{"compound": "AgZnInTe3", "space_group": "Cm", "method": "r2SCAN, harmonic", "max. phonon freq. (r2SCAN) [cm-1]": 195, "lowest wavenumber of the cell-doubling phonons calculated with r2SCAN (negative if imaginary) [cm-1]": 25, "high-to-low edge ratio of the lowest-lying vibrational band gap at the r2SCAN level (1 if no gap opens)": 1.05, "1D u_rms(In) at 0 K (r2SCAN) [angstrom]": 0.0438, "centroid of the In-projected phonon DOS calculated with r2SCAN [cm-1]": 114, "In-sublattice mean force constant at the r2SCAN level [N/m]": 111}